First-principles data

C16H14Br2N2 (space group P2_1/c) was studied in r2SCAN+rVV10 shifted to the HSE06 gap, where its refractive index at long wavelengths equals 1.86, its electronic permittivity equals 3.47, its refractive index at 589 nm equals 1.93, its birefringence at long wavelengths equals 0.527, its birefringence at 589 nm equals 0.624 and its Abbe number equals 16. Within r2SCAN shifted to the HSE06 gap+SOC, SrThN2 (space group R-3m) is found to have a refractive index at long wavelengths of 2.51, an electronic permittivity of 6.32, a refractive index at 589 nm of 2.82, a birefringence at long wavelengths of 0.153, a birefringence at 589 nm of 0.181 and an onset of direct absorption at 1 per μm of 1.69 eV. Within r2SCAN shifted to the HSE06 gap, KNpV2O8 (space group C2/m) is found to have a refractive index at long wavelengths of 1.89, an electronic permittivity of 3.56, a refractive index at 589 nm of 1.94, a birefringence at long wavelengths of 0.041, a birefringence at 589 nm of 0.035 and a Abbe number of 20. Ca2YAgTe4 (space group P2/m) was studied in r2SCAN+rVV10 shifted to the HSE06 gap, where its refractive index at long wavelengths equals 2.74, its electronic permittivity equals 7.52, its refractive index at 589 nm equals 3.10, its birefringence at long wavelengths equals 0.044, its birefringence at 589 nm equals 0.119 and its onset of direct absorption at 1 per μm equals 2.25 eV. Within r2SCAN shifted to the HSE06 gap+SOC, K2Bi2SnS6 (space group C2/m) is found to have a refractive index at long wavelengths of 2.68, an electronic permittivity of 7.19, a refractive index at 589 nm of 3.12, a birefringence at long wavelengths of 0.346, a birefringence at 589 nm of 0.604 and an onset of direct absorption at 1 per μm of 2.19 eV. FeP3O9 (space group P-1) was studied in r2SCAN+U shifted to the HSE06 gap, where its refractive index at long wavelengths equals 1.69, its electronic permittivity equals 2.86, its refractive index at 589 nm equals 1.72, its birefringence at long wavelengths equals 0.098, its birefringence at 589 nm equals 0.125 and its Abbe number equals 25. Within r2SCAN shifted to the HSE06 gap, LiGdO2 (space group Pnma) is found to have a refractive index at long wavelengths of 1.88, an electronic permittivity of 3.53, a refractive index at 589 nm of 1.91, a birefringence at long wavelengths of 0.072, a birefringence at 589 nm of 0.078 and a Abbe number of 43. LiAgHfSe3 (space group P2_1/m) was studied in r2SCAN shifted to the HSE06 gap, where its refractive index at long wavelengths equals 2.78, its electronic permittivity equals 7.74, its refractive index at 589 nm equals 3.44, its birefringence at long wavelengths equals 0.261, its birefringence at 589 nm equals 0.959 and its onset of direct absorption at 1 per μm equals 2.05 eV. LiMn2O2(PO4)2 (space group P1) was studied in r2SCAN+U shifted to the HSE06 gap, where its refractive index at long wavelengths equals 2.14, its electronic permittivity equals 4.56, its refractive index at 589 nm equals 2.31, its birefringence at long wavelengths equals 0.302, its birefringence at 589 nm equals 0.505 and its onset of direct absorption at 1 per μm equals 2.68 eV. C6N4S2Cl2 (space group P21/c) was studied in r2SCAN+rVV10 shifted to the HSE06 gap, where its refractive index at long wavelengths equals 2.22, its electronic permittivity equals 4.93, its refractive index at 589 nm equals 1.90, its birefringence at long wavelengths equals 0.602, its birefringence at 589 nm equals 0.430 and its onset of direct absorption at 1 per μm equals 1.79 eV. C10H9NO6 (space group P-1) was studied in r2SCAN+rVV10 shifted to the HSE06 gap, where its refractive index at long wavelengths equals 1.76, its electronic permittivity equals 3.09, its refractive index at 589 nm equals 1.81, its birefringence at long wavelengths equals 0.434, its birefringence at 589 nm equals 0.485 and its Abbe number equals 21. C6H15F4NS (space group P-1) was studied in r2SCAN+rVV10 shifted to the HSE06 gap, where its refractive index at long wavelengths equals 1.61, its electronic permittivity equals 2.59, its refractive index at 589 nm equals 1.63, its birefringence at long wavelengths equals 0.139, its birefringence at 589 nm equals 0.164 and its Abbe number equals 41. Rb4Ac3PuO8 (space group R-3m) was studied in r2SCAN shifted to the HSE06 gap, where its refractive index at long wavelengths equals 1.86, its electronic permittivity equals 3.48, its refractive index at 589 nm equals 1.93, its birefringence at long wavelengths equals 0.091, its birefringence at 589 nm equals 0.123 and its onset of direct absorption at 1 per μm equals 2.49 eV. Ag2SO3 (space group P2_1/c) was studied in r2SCAN shifted to the HSE06 gap, where its refractive index at long wavelengths equals 2.04, its electronic permittivity equals 4.14, its refractive index at 589 nm equals 2.11, its birefringence at long wavelengths equals 0.090, its birefringence at 589 nm equals 0.128 and its Abbe number equals 17. Within r2SCAN shifted to the HSE06 gap, Mg3(AsO4)2 (space group Cmce) is found to have a refractive index at long wavelengths of 1.73, an electronic permittivity of 2.99, a refractive index at 589 nm of 1.75, a birefringence at long wavelengths of 0.014, a birefringence at 589 nm of 0.014 and a Abbe number of 56. Gd3Y13O24 (space group C2) was studied in r2SCAN shifted to the HSE06 gap, where its refractive index at long wavelengths equals 1.90, its electronic permittivity equals 3.60, its refractive index at 589 nm equals 1.93, its birefringence at long wavelengths equals 0.000, its birefringence at 589 nm equals 0.000 and its Abbe number equals 44.